compound; space group; theory; remark; result
Y6Ag16Al7; Fm-3m, #225; r2SCAN; -; "minimum Ag–Al interatomic distance 2.67 angstrom; minimum Y–Ag interatomic distance 3.13 angstrom"
Fr3PbHg2F9; P-3m1; r2SCAN; -; "lead 6s occupation number per atom 1.8; occupied Pb 6s band center relative to the valence band maximum -5.23 eV; lead 6p occupation number per atom 0.7; occupied Pb 6p band center relative to the valence band maximum -4.31 eV; mercury 5d occupation number per atom 9.9; occupied Hg 5d band center relative to the valence band maximum -4.89 eV"
MgZnSi2P4 (100); I-4, #82; r2SCAN+rVV10; -; surface energy 1.21 J/m^2
Pb5SSe3Te; R3m, #160; PBEsol; doubtful: the gap is so narrow that the bands may be inverted; electron effective mass m* 0.11 m_0